We ran r2SCAN+U+rVV10 on NaVMoCl6 (space group P312) and found that its total magnetic moment per formula unit is 0.00 μ_B. We ran r2SCAN on Th5AsS4 (space group Immm) and found that its total magnetic moment per formula unit is 0.00 μB. We ran PBEsol on MnAu5 (space group Amm2) and found that its magnetic moment is 0.00 μB/formula unit. We ran r2SCAN+U on RbVF3 (space group R-3m) and found that its total spin moment per formula unit is 0.00 μB. We ran PBEsol+U+SOC on NiV2O6 (space group C2/m) (remark: other calculations of this phase find no net moment) and found that its net moment is 2.00 μB/formula unit. When orthorhombic KH2PO4 is calculated with PBE, the magnetic moment is 0.00 μB/formula unit. When MgO2 (space group P6_3/mmc) is calculated with HSE06, the magnetic moment is 0.00 μB/formula unit. We ran PBEsol on HfZr2Zn (space group P4/mmm) and found that its net moment per formula unit is 0.00 μB. When Cu2Ni2MnF10 (space group P21/c) is calculated with r2SCAN+U, the magnetic moment per formula unit is 0.00 μB. We ran r2SCAN on Tm3S2 (space group R-3m) (remark: 4f moments left out) and found that its total spin moment per formula unit is 0.78 μB. We ran r2SCAN+rVV10 on Y2SiTe (space group R-3m) and found that its total spin moment is 0.00 μB per formula unit. When GaAl4Sb5 (space group Imm2) is calculated with r2SCAN, the total magnetic moment per formula unit is 0.00 μB. We ran HSE06 on Zn2InSbN4 (space group Pmn2_1) and found that its total magnetic moment per formula unit is 0.00 μB. We ran PBE on TiCl3 (space group P6_322) and found that its magnetic moment is 1.0 μB per formula unit. When Ni2AuAg3 (space group P4/mmm) is calculated with OFR2, the net magnetic moment is 0.45 μB per formula unit. We ran r2SCAN on Sm11Mg9Ni4 (space group Cmmm) (remark: 4f moments left out; the magnetic order is undecided) and found that its net magnetic moment is 0.00 μB per formula unit. When HfTiV2O8 (space group Pm) is calculated with rSCAN (remark: another spin order may be lower), the net moment per formula unit is 2.00 μB. We ran r2SCAN+rVV10 on TiWCrC3 (space group P3m1) (remark: another spin order may be lower) and found that its net moment per formula unit is 2.20 μB. When CrNi2S4 (space group P-1) is calculated with r2SCAN (remark: not the ground state), the total spin moment per formula unit is 0.00 μB. We ran r2SCAN+U on Mg3NiO4 (space group Cmmm) and found that its net magnetic moment is 0.00 μB/formula unit. We ran r2SCAN+rVV10 on NdW6Te8 (space group R-3) (remark: 4f moments left out) and found that its total magnetic moment is 0.00 μB per formula unit. We ran AM05 on ScTiMn4 (space group F-43m) (remark: doubtful; another spin order may be lower) and found that its net magnetic moment is 3.42 μB/formula unit. We ran vdW-DF2 on SrFe2Se6 (space group P-31m) (remark: doubtful: the cell's symmetry or starting geometry may have kept it from a lower structure; another spin order may be lower) and found that its net moment is 3.88 μB/formula unit. We ran HSEsol on chalcopyrite CuGaTe2 (space group I-42d) and found that its magnetic moment is 0.00 μB/formula unit. We ran HSE06 on HfFe5 (space group F-43m) and found that its net magnetic moment is 12.27 μB/formula unit. When HfMoO4 (space group Cmmm) is calculated with r2SCAN, the magnetic moment is 2.00 μB/formula unit. We ran r2SCAN+U on Ca2Cu3O4Br2 (space group I4/mmm) and found that its magnetic moment is 1.00 μB/formula unit. When Mg2Pd6Be (space group Fm-3m) is calculated with r2SCAN, the net magnetic moment is 0.00 μB/formula unit. We ran r2SCAN+rVV10 on Bi2O2Te (space group I4/mmm) and found that its total magnetic moment is 0.00 μB per formula unit. When SrSn2P2 (space group R-3m) is calculated with HSE06, the net magnetic moment is 0.00 μB per formula unit. We ran r2SCAN+U on V2O3 (space group Ibca) (remark: the magnetic order is undecided) and found that its total spin moment is 0.00 μB/formula unit. We ran r2SCAN on Ca2Zr3O8 (space group C2/m) and found that its magnetic moment is 0.00 μB/formula unit.